1. orthorhombic Ba₃Ga₂N₄ (Pnna, #52), mobile holes (h⁺): HSE06+SOC 600 K Seebeck coefficient when doped to 1e+18 carriers per cubic centimeter 761 uV/K, 600 K Seebeck coefficient when doped to 1e+19 carriers per cubic centimeter 563 uV/K, 600 K Seebeck coefficient when doped to 1e+20 carriers per cubic centimeter 365 uV/K, 600 K Seebeck coefficient when doped to 1e+21 carriers per cubic centimeter 174 uV/K
2. tetragonal Zr₂TaMn (P4mm, #99): DFT-r2SCAN energy width ΔE of the hyperbolic window 0.00 eV, ⟨ε2^inter⟩ (800–2500 nm) 46
3. triclinic Ti₆CCl₁₂ (P1, #1): r2SCAN+U number of electrons in occupied 3d states per Ti atom 2.6, centroid of the occupied Ti 3d PDOS (E_VBM = 0) -2.44 eV, number of electrons in occupied 2p states per C atom 3.5, centroid of the occupied C 2p PDOS (E_VBM = 0) -3.10 eV, number of electrons in occupied 3p states per Cl atom 5.4, centroid of the occupied Cl 3p PDOS (E_VBM = 0) -4.11 eV
4. monoclinic LiAlF₄ (P2₁/c, #14): DFT-r2SCAN EFG Vzz (Li) 0.154 ×10²¹ V/m², quadrupole asymmetry parameter for lithium 0.36, Li quadrupolar coupling constant CQ (absolute value) 0.149 MHz, highest zero-field quadrupole resonance frequency of the Li nuclei 0.076 MHz, EFG Vzz (Al) -2.86 ×10²¹ V/m², quadrupole asymmetry parameter for aluminum 0.15
5. tetragonal YAu₄In (P4/mmm, #123): DFT-r2SCAN density of states at the Fermi level 0.37 per eV per atom
6. TiTaC2 (P4/mmm): PBEsol+SOC resistivity at room temperature with current parallel to a 14 μΩ-cm, ρc(300 K) 13 μΩ-cm
7. PdCuAu4 (C2/m): DFT-r2SCAN bare plasma frequency ωpl 7.08 eV, vF,rms 10.7 ×10⁵ m/s, ρ0λ product 10.9 ×10⁻¹⁶ Ω m², minimum plasma energy ħω_p 6.68 eV, largest intraband plasma frequency 7.36 eV, best-axis ρλ 10.5 ×10⁻¹⁶ Ω m²
8. tetragonal Sn₂GeSi (I-42d, #122), T/K = 300: DFT-r2SCAN 50% quantile of the κL-weighted phonon frequency distribution for a 100 nm grain size 63 cm-1, 90% quantile of the κL-weighted phonon frequency distribution for a 100 nm grain size 122 cm-1
9. mazorite (Ba₃(PO₄)₂): DFT-r2SCAN bulk modulus divided by modulus of rigidity 2.15, vl 4.99 km/s, shear sound velocity 2.67 km/s, Debye-averaged speed of sound 2.99 km/s, Debye characteristic temperature 363 K, lower limit of lattice thermal conductivity 0.96 W m⁻¹ K⁻¹
10. orthorhombic Sr₂Ge (Pnma, #62), n-type carriers: r2SCAN+SOC (remark: The undoped crystal's own electrons and holes change the coefficient by 10 μV/K or more up to 10¹⁹ per cm³ at 900 K, and the second set's often at heavier doping and lower temperature too. Those values hang on the gap, and on giving electrons and holes the same relaxation time. r2SCAN usually makes a gap too narrow) highest power factor normalised by the relaxation time at 600 K 26 ×10¹⁰ W/(m K² s), highest power factor normalised by the relaxation time at 900 K 39 ×10¹⁰ W/(m K² s)
11. Tl2CaGeBr6 (R3): r2SCAN+rVV10 shifted to the HSE06 gap refractive index at 589 nm (E ⊥ c) 2.21, refractive index at 589 nm for light polarized along c 2.16
12. orthorhombic PbSi₃CGe₃ (Amm2, #38), constrained to the SnSi₃CGe₃ lattice: DFT-PBEsol (remark: without LO-TO splitting) ω_max(Γ) 660 cm-1
13. tetragonal Ba₂CuAu₄Ga₃ (P-4m2, #115): DFT-r2SCAN resistivity × MFP, worst axis 25.0 ×10⁻¹⁶ Ω m²
14. tetragonal Na₂PdH₂ (I4/mmm, #139): HSE06+SOC electrical conductivity per relaxation time σ/τ of the undoped material at room temperature 43 ×10¹⁸ per Ω m s, electrical conductivity per relaxation time σ/τ of the undoped material at 600 K 46 ×10¹⁸ per Ω m s, electrical conductivity per relaxation time σ/τ of the undoped material at 900 K 51 ×10¹⁸ per Ω m s
15. R-3m PtCoO2(0001) on Fd-3m Ca2Nb2O7(110): r2SCAN+rVV10 (remark: this method failed a lab check: work of separation) W_sep 1.48 J/m2
16. cubic Ba₂HfIrO₆ (Fm-3m, #225): DFT-r2SCAN real part of the dielectric function at 633 nm 4.6, Im(ε) at 633 nm 0.06
17. Mg3PN (P4/mbm): DFT-r2SCAN (remark: without LO-TO splitting) ω_max(Γ) 580 cm-1
18. orthorhombic SrIr₃Si₂ (Imma, #74): DFT-r2SCAN avg. Bader vol. (Sr) 16.4 Å3, avg. Bader vol. (Ir) 21.2 Å3, avg. Bader vol. (Si) 9.9 Å3
19. rhombohedral Ca₆N₂Se₃ (R-3c, #167), T/K = 300: DFT-r2SCAN size of cubic forces relative to harmonic forces in per cent for classical thermal motion 15, % of heat-carrying phonon scattering from 4ph processes 9, off-diagonal contribution to lattice thermal conductivity in percent 13
20. monoclinic Zr₄Ti₇VMo₄ (C2/m, #12), dopants far apart: optB88-vdW (remark: doubtful: the cells may differ in a second way, such as a distortion that only some of them made, so their differences needn't come from the stated change) electronic DOS in a window of about ±0.4 eV centered on the Fermi energy 1.375 states/eV per atom
21. tetragonal CaPt₂Ga₂ (I4/mmm, #139): DFT-r2SCAN VLT (10 nm film) 28 %, energy width ΔE of the hyperbolic window 0.00 eV, ⟨ε2^inter⟩ (800–2500 nm) 37
22. tetragonal LaYScAlO₆ (P4₂/n, #86): DFT-r2SCAN magnetic moment per atom 0.00 μB per atom
23. tetragonal Zr₄Fe₅Al (P4/mmm, #123): DFT-r2SCAN PDOS(EF) of zirconium 4d orbitals per eV per atom of Zr 0.30, PDOS(EF) of iron 3d orbitals per eV per atom of Fe 0.29, PDOS(EF) of aluminum 3p orbitals per eV per atom of Al 0.19
24. trigonal ZnInSbF₆ (P3, #143): r2SCAN+rVV10 computed bandgap in the monolayer limit 3.95 eV, computed minimum direct band gap of the monolayer 3.98 eV
25. Cu2FeSiS4 (I-42m), at 300 K: DFT-r2SCAN lattice thermal conductivity κL in the a direction 7.7 W m⁻¹ K⁻¹, phonon thermal conductivity along b 7.7 W m⁻¹ K⁻¹, lattice thermal conductivity along the c axis 7.1 W m⁻¹ K⁻¹
26. full-Heusler Rh₂MnSb (Fm-3m, #225): DFT-r2SCAN avg. Bader charge (Rh) -0.64 e, avg. Bader charge (Mn) 0.88 e, avg. Bader charge (Sb) 0.40 e
27. Ti2CoGa2 (I41/amd): DFT-r2SCAN elastic shear modulus 78.6 GPa, Young's modulus E 199 GPa, Poisson's ratio 0.26, crystal density 6.48 g/cc, bulk modulus of elasticity 140 GPa, universal anisotropy index (5G_V/GR + KV/KR − 6) 0.03
28. monoclinic Ba₂LaRuO₆ (C2/m, #12), T/K = 300: DFT-r2SCAN lattice contribution to the thermal conductivity along a within one grain of size 100 nm 1.6 W m⁻¹ K⁻¹, b-axis lattice thermal conductivity of a single 100 nm grain 1.5 W m⁻¹ K⁻¹, lattice thermal conductivity along the c axis within a single 100 nm grain 1.6 W m⁻¹ K⁻¹
29. tetragonal YIr₂Si₂ (I4/mmm, #139): DFT-r2SCAN bulk modulus B0 188 GPa
30. tetragonal MnZrO₄ (I4₁md, #109): DFT-r2SCAN bulk modulus B0 220 GPa
31. tetragonal RhCu (I4₁/amd, #141): DFT-r2SCAN ρ(300 K) 23.5 μΩ-cm
32. TiO₂(001) (anatase type)–TiN(001) interface: r2SCAN+rVV10 with HSE06 band edges n-type barrier height 0.00515 eV